| Crystal | Symmetry | Theory | Magnetic moment per formula unit [μB] |
|---|---|---|---|
| KBaFeO3 | Cmce, No. 64 | r²SCAN | 0.00 |
| BaMn2Bi2 | I4/mmm | r²SCAN | 0.00 |